| compound | space group | method | total spin moment per formula unit [μB] |
|---|---|---|---|
| Pb7Hg | Fm-3m | r2SCAN meta-GGA | 0.00 |